Calculated properties

* Ru₃Ir₂Co₂ (space group R-3m): BEEF-vdW (remark: another spin order may be lower) net moment per formula unit 3.04 μB
* NaAu₄Zn₂ (space group I4/mmm): DFT (PBE) net moment per formula unit 0.00 μB
* Y2RuO5(O2) (space group Pmc21): r2SCAN+rVV10 net moment per formula unit 2.0 μB
* NdN (space group R3m): optB86b-vdW (remark: 4f moments left out) net moment per formula unit 0.00 μB
* C13H13BrCuN2O2 (space group P-1): r2SCAN+rVV10 net moment per formula unit 0.00 μB
* Sc₃Pt₄Zn (space group P4/mmm): r2SCAN meta-GGA net moment per formula unit 0.00 μB
* KCo₂Zn₆In₃ (space group P6/mmm): DFT (PBE) (remark: another spin order may be lower) net moment per formula unit 1.2 μB
* ZrNi2Rh (space group Cmcm): r2SCAN meta-GGA net moment per formula unit 0.71 μB
* Sr2Sc2O5 (space group Ima2): r2SCAN+rVV10 net moment per formula unit 0.00 μB
* ZrGa₂Ge (space group Cmcm): r2SCAN meta-GGA net moment per formula unit 0.00 μB
* hexagonal BaAl2O4 (space group P63): r2SCAN meta-GGA net moment per formula unit 0.00 μB
* zinc blende SnC (space group F-43m): HSE06 hybrid DFT net moment per formula unit 0.00 μB
* YCuGa (space group Pnma): r2SCAN meta-GGA net moment per formula unit 0.00 μB
* In₂GeTe (space group I-42d): r2SCAN+rVV10 net moment per formula unit 0.00 μB
* AlSe (space group Pnnm): r2SCAN meta-GGA net moment per formula unit 0.00 μB
* BaSr₃Ce₂O₆ (space group C2): PBEsol+SOC (remark: another spin order may be lower) net moment per formula unit 1.89 μB
* Mg2Zn2Nb2O9 (space group P-3c1): r2SCAN+rVV10 net moment per formula unit 0.00 μB
* MnNi6As (space group P4/mmm): r2SCAN meta-GGA net moment per formula unit 7.01 μB
* A-type Y₂O₃: r2SCAN meta-GGA net moment per formula unit 0.00 μB
* cubic Heusler Mn₃Ge: PBEsol+SOC (remark: doubtful; another spin order may be lower) net moment per formula unit 1.03 μB
* Ca₃V₂O₇ (space group Cmc2₁): PBE+U net moment per formula unit 0.00 μB
* Bi₂FeAlSe₆ (space group R3): DFT (PBEsol) (remark: another spin order may be lower) net moment per formula unit 4.71 μB
* CsSc₃Te₅ (space group P2₁/m): r2SCAN+rVV10 net moment per formula unit 0.00 μB
* CrPt (space group P4/mmm): WC net moment per formula unit 0.00 μB
* V2FeB2 (space group P4/mbm): r2SCAN meta-GGA net moment per formula unit 0.00 μB
* NdAgTe2 (space group P21212): r2SCAN meta-GGA (remark: 4f moments left out) net moment per formula unit 0.00 μB
* LaLuO3 (space group R3c): PBE0 net moment per formula unit 0.00 μB
* kotulskite (PdTe): r2SCAN meta-GGA net moment per formula unit 0.00 μB
* Ti₄CN₃ (space group R-3m): r2SCAN meta-GGA net moment per formula unit 0.00 μB
* Ca₂AlO₃Cl (space group P4/nmm): PBE0 net moment per formula unit 0.00 μB
* AgMg₂InS₄ (space group Pmn2₁): r2SCAN meta-GGA net moment per formula unit 0.00 μB
* CaCu₃O₄ (space group Pm-3n): r2SCAN+U net moment per formula unit 0.00 μB